Computed values

With DFT (r2SCAN), we obtain for Mg2Tl [P-62m] a shear modulus of 15.0 GPa, a Young's modulus of 40.5 GPa, a Poisson ratio of 0.35, a density of 6.08 g/cm³, a hydrostatic bulk modulus of 43.3 GPa and a universal anisotropy index of 0.39. When Mg2Tl (Fe2P type, P-62m) is measured, the density is 6.05 g/cm³ (powder, X-ray density).
Calculations on NaCo2F5 [Cmcm] with r2SCAN+U yield a shear modulus of 23.3 GPa, a Young's modulus of 63.3 GPa, a Poisson ratio of 0.36, a density of 3.82 g/cm³, a hydrostatic bulk modulus of 73.5 GPa and a universal anisotropy index of 0.54.
Calculations on ThMgSbN [R-3m] with DFT (r2SCAN) yield a shear modulus of 44 GPa and a Young's modulus of 111 GPa.
Calculations on Na3MoO4Cl [P4/nmm] with DFT (r2SCAN) yield a shear modulus of 23.7 GPa, a Young's modulus of 59.3 GPa, a Poisson ratio of 0.25, a density of 2.98 g/cm³, a hydrostatic bulk modulus of 39.5 GPa and a universal anisotropy index of 0.07.